Computed values

| compound | symmetry | case | theory | remark | result |
|---|---|---|---|---|---|
| B2 AuY | Pm3̄m | temperature: 300 | self-consistent phonons (a learned potential corrected by r2SCAN, on DFT's structure as the potential relaxed it when warm) | - | SCPH vibrational entropy S_vib at room temperature (r2SCAN-corrected potential) 98.0 J/(mol K); dynamical stabilization temperature (SCPH, r2SCAN-corrected potential) 0.0 K; σ^A (300 K, SCPH, r2SCAN-corrected MLIP, no zero-point motion) 0.32 |
| Mo4Ag | I4/m | - | PBEsol+DMFT | - | electronic specific-heat coefficient γ 11.830 mJ/(mol K²) |
| InNaSi | P4/nmm | - | PET-OMAD-S (machine-learned potential) | - | 298.15 K entropy 116.10 J/(mol K) |
| Pu3Au4Zn2 | C2/m | - | DFT-r2SCAN | - | E above hull 0.0 meV atom⁻¹; atomisation energy per atom 3.54 eV atom⁻¹; electronic DOS g(E_F) 0.67 per eV per atom; band value of the electronic specific heat coefficient 14.22 mJ/(mol K²); D_calc 14.17 g/cm³; SOC-corrected formation energy -0.610 eV atom⁻¹ |
| Ge₂LaZn₂ | P4/nmm | - | DFT-r2SCAN | - | E above hull 28 meV atom⁻¹; atomisation energy per atom 3.44 eV atom⁻¹; electronic DOS g(E_F) 0.25 per eV per atom; band value of the electronic specific heat coefficient 2.90 mJ/(mol K²); D_calc 6.93 g/cm³ |
| CY₃ | Immm | - | r2SCAN+rVV10 | - | isochoric heat capacity C_V at T = 50 K 29.2 J/(mol K); isochoric heat capacity C_V at T = 100 K 60.0 J/(mol K); isochoric heat capacity C_V at T = 200 K 84.0 J/(mol K); isochoric heat capacity C_V at T = 298 K 91.6 J/(mol K); isochoric heat capacity C_V at T = 600 K 97.6 J/(mol K); isochoric heat capacity C_V at T = 1000 K 98.8 J/(mol K) |
| BiPtSe | P3m1 | - | DFT-r2SCAN | - | E above hull 57 meV atom⁻¹; atomisation energy per atom 3.83 eV atom⁻¹; electronic DOS g(E_F) 0.49 per eV per atom; band value of the electronic specific heat coefficient 3.48 mJ/(mol K²); D_calc 11.35 g/cm³; SOC-corrected formation energy -0.289 eV atom⁻¹ |
| Ba₃N₈O₆P₆ | P3̄ | - | DFT-r2SCAN | - | S_vib at 50 K 30 J/(mol K); S_vib at 100 K 99 J/(mol K); S_vib at 200 K 237 J/(mol K); S_vib at 298 K 363 J/(mol K); S_vib at 600 K 660 J/(mol K); S_vib at 1000 K 922 J/(mol K) |
| Y4Ru3Rh | P4/mmm | - | DFT-r2SCAN | - | E above hull 20 meV atom⁻¹; atomisation energy per atom 5.55 eV atom⁻¹; electronic DOS g(E_F) 0.53 per eV per atom; band value of the electronic specific heat coefficient 10.00 mJ/(mol K²); D_calc 8.08 g/cm³ |
| FeRhCu2 | I-4m2 | - | DFT-r2SCAN | - | E above hull 89 meV atom⁻¹; atomisation energy per atom 4.50 eV atom⁻¹; electronic DOS g(E_F) 0.49 per eV per atom; band value of the electronic specific heat coefficient 4.60 mJ/(mol K²); D_calc 9.59 g/cm³ |
| ScTe₅ | Cmcm | - | r2SCAN+rVV10, harmonic, at constant volume | - | lattice specific heat at 298 K in the harmonic approximation (r2SCAN) 145.2 J/(mol K) |
| Co₂Ir₂Ni | P1̄ | - | DFT-r2SCAN | - | E above hull 42 meV atom⁻¹; atomisation energy per atom 5.64 eV atom⁻¹; electronic DOS g(E_F) 0.96 per eV per atom; band value of the electronic specific heat coefficient 11.30 mJ/(mol K²); D_calc 15.13 g/cm³; SOC-corrected formation energy 0.021 eV atom⁻¹ |
| YMg5 | P4/mmm | - | DFT-r2SCAN | - | E above hull 25 meV atom⁻¹; atomisation energy per atom 2.16 eV atom⁻¹; electronic DOS g(E_F) 0.46 per eV per atom; band value of the electronic specific heat coefficient 6.42 mJ/(mol K²); D_calc 2.41 g/cm³ |
| VCo3Ga2 | P4/mmm | (110) surface, 3.8 Å film | PBEsol+DMFT | - | electronic specific-heat coefficient γ 57.702 mJ/(mol K²) |
| Au₃MnTi₄ | P4/mmm | in the unit cell of Ti₄MnCu₃ | PBEsol+DMFT | - | electronic specific-heat coefficient γ 26.464 mJ/(mol K²) |
| Ca₂Li₄MgN₆Si₂ | C2/m | - | DFT-r2SCAN | - | S_vib at 50 K 6 J/(mol K); S_vib at 100 K 32 J/(mol K); S_vib at 200 K 117 J/(mol K); S_vib at 298 K 206 J/(mol K); S_vib at 600 K 417 J/(mol K); S_vib at 1000 K 596 J/(mol K) |
| trinickel tetraselenide (Ni3Se4) | R3̄m | - | PBEsol+DMFT | - | electronic specific-heat coefficient γ 8.631 mJ/(mol K²) |
| Ca₂Co₂GeN | Immm | - | PBEsol+DMFT | - | electronic specific-heat coefficient γ 12.390 mJ/(mol K²) |
| BeGe₂₀N₄₀Si₁₀ | Pm | - | r2SCAN, harmonic, at constant volume | - | lattice specific heat at 298 K in the harmonic approximation (r2SCAN) 1086 J/(mol K) |
| Cu₃LaSr | Cmcm | - | DFT-r2SCAN | - | E above hull 34 meV atom⁻¹; atomisation energy per atom 3.59 eV atom⁻¹; electronic DOS g(E_F) 0.68 per eV per atom; band value of the electronic specific heat coefficient 8.00 mJ/(mol K²); D_calc 5.72 g/cm³ |
| RbUO3Cl | P21/m | - | DFT-r2SCAN | - | S_vib at 50 K 30.0 J/(mol K); S_vib at 100 K 73.8 J/(mol K); S_vib at 200 K 141.6 J/(mol K); S_vib at 298 K 189.6 J/(mol K); S_vib at 600 K 283.8 J/(mol K); S_vib at 1000 K 357.6 J/(mol K) |
| Sc6C2O2N | C2/m | - | DFT-r2SCAN | - | E above hull 1 meV atom⁻¹; atomisation energy per atom 6.50 eV atom⁻¹; electronic DOS g(E_F) 0.22 per eV per atom; band value of the electronic specific heat coefficient 5.7 mJ/(mol K²); D_calc 3.95 g/cm³ |
| Co2VSi2 | I4/mmm | - | PBEsol+DMFT | - | electronic specific-heat coefficient γ 13.015 mJ/(mol K²) |
| a-Ge₂₀Sb₂₂Te₂₇Se₃₁ (at.%) | - | - | r2SCAN+rVV10 | a learned potential made the glass | vibrational entropy at room temperature 5.47 k_B per atom; E_ZPE 21.5 meV atom⁻¹ |